compound & symmetry & functional & density of states at the Fermi energy [per eV per atom] \\
\hline
Y11Mg9Zn4 & Cmmm & DFT (r2SCAN) & 0.82 \\
Sc4Co3Pd & P4/mmm & DFT (r2SCAN) & 0.36 \\
Ba2Pd6AlAs & R-3m & DFT (r2SCAN) & 0.11 \\
Mg3In4 & I4/mmm & DFT (r2SCAN) & 0.40 \\
Pd4PtCu3 & Immm & DFT (r2SCAN) & 0.79 \\
Ca3AuGa3 & C2/m & DFT (r2SCAN) & 0.67 \\
Ba7PdBi2O2 & I4/mmm & r²SCAN+rVV10 & 0.41 \\
La6As2PTe3 & C2/m & r²SCAN+rVV10 & 0.43 \\